Computed values

Task: estimate the MS2 result for SrNbNO2 (space group P4/mmm).
Answer: ΔE relative to Ima2 80.79 meV per atom